DFT results

Within r²SCAN+U, Ce₂SF₄ [R3̄m] is found to have an E_VBM − E_VBM(opposite spin) of 1.23 eV and an onset of opposite-spin states above the bottom of the conduction band of 0.73 eV.